{"formula": "GaAl3N4", "sg": "Cm, #8", "xc": "PBE+D3", "volume of the unit cell [Å³]": 172.4, "number of atoms in the cell": 16}